Calculated properties

BEEF-vdW run on tetragonal Hf3 Mn2 Pd1 (space group P4/mmm) finished: calculated bandgap = 0.00 eV
r2SCAN+SOC run on K4Na2AsP (space group P-6m2) finished: VB spin splitting = 0.00 meV, conduction-electron spin splitting = 0.00 meV